Calculated properties

- sodium copper palladium chloride NaCu₂PdCl₆ in R3̄, no. 148: r2SCAN meta-GGA formation energy -0.9 eV/atom
- K₂Ge₃Cl₈ in C2/m, no. 12: r²SCAN+rVV10 formation energy -1.3 eV/atom
- Ca₄N₂S in Cmcm, no. 63: r2SCAN meta-GGA formation energy -1.4 eV/atom
- chromium niobium tungsten nitride Cr₂NbWN₄ in P3m1, no. 156: RPA@r²SCAN formation energy -0.4 eV/atom
- Mg4N2S in R-3m: r²SCAN+rVV10 formation energy -1.0 eV/atom
- IrCu₄Zn intermetallic in Cmmm, no. 65: r2SCAN meta-GGA formation energy 0.0 eV/atom
- Dy6IrO12 in R-3: r2SCAN meta-GGA formation energy -3.3 eV/atom
- Pb₂GeSSe₅ in P3m1, no. 156: DFT-LDA formation energy -0.1 eV/atom
- Ti₃Rh₂CoAl₃ intermetallic in P6̄2m, no. 189: optB88-vdW formation energy -0.7 eV/atom
- potassium gadolinium fluoride K₃GdF₆ in P2₁/c, no. 14: LAK formation energy -3.6 eV/atom
- lanthanum platinum oxide La₂PtO₅ in C2/m, no. 12: r2SCAN meta-GGA formation energy -2.6 eV/atom
- ruthenium germanide Ru₃Ge in P6₃/mmc, no. 194: MS-PBEl (remark: doubtful: it includes the strain energy of another functional's geometry) formation energy 0.1 eV/atom
- CeYCu₂O₂Te₂ in P4mm, no. 99: r2SCAN meta-GGA formation energy -2.0 eV/atom
- rubidium arsenide Rb₂As₃ in Fmmm, no. 69: r²SCAN+rVV10 formation energy -0.5 eV/atom
- tantalum niobium boride Ta₂NbB₆ in P3̄m1, no. 164: r2SCAN meta-GGA formation energy -0.7 eV/atom
- TiPd₃In intermetallic in C2/m, no. 12: r2SCAN meta-GGA formation energy -0.6 eV/atom
- Co2Pb5 in R-3m: MACE-MPA-0 (machine-learned potential) formation energy 0.3 eV/atom
- Ta2NbWCu2 in Cmmm: MACE-MPA-0 (machine-learned potential) formation energy 0.1 eV/atom
- copper indium ruthenium oxide Cu₂InRuO₆ in C2/c, no. 15: r²SCAN+U formation energy -1.1 eV/atom
- BaNi₄Ga₆ intermetallic in P6̄m2, no. 187: r2SCAN meta-GGA formation energy -0.3 eV/atom
- Fr₂NaAsF₆ in Fm3̄m, no. 225: r2SCAN meta-GGA formation energy -2.6 eV/atom
- InAl₂B₂N₅ in Imm2, no. 44: HSE06 hybrid DFT formation energy -0.7 eV/atom
- chromium neptunium fluoride CrNpF₆ in C2/m, no. 12: r²SCAN+U formation energy -3.5 eV/atom
- NaCuHgSiSSe₃ in P1, no. 1: r2SCAN meta-GGA formation energy -0.6 eV/atom
- strontium silver phosphide SrAgP in P6̄m2, no. 187: MS-PBEl formation energy -0.7 eV/atom
- rhombohedral DyOF: r2SCAN meta-GGA formation energy -4.3 eV/atom
- barium palladium boride BaPd₁₂B₆ in R3̄m, no. 166: r2SCAN meta-GGA formation energy -0.3 eV/atom
- Eu₃S₂F₄ in I4/mmm, no. 139: r2SCAN meta-GGA formation energy -3.4 eV/atom
- aluminum vanadium oxide Al₂VO₄ in Cmcm, no. 63: r²SCAN+U formation energy -3.0 eV/atom
- Zn2InAl3O8 in R-3m: r2SCAN meta-GGA formation energy -2.6 eV/atom
- barium hafnium niobium oxide Ba₄HfNb₉O₁₈ in P4/mmm, no. 123: r2SCAN meta-GGA formation energy -2.9 eV/atom
- Ce₄CNCl₂ in P2/m, no. 10: r2SCAN meta-GGA formation energy -1.5 eV/atom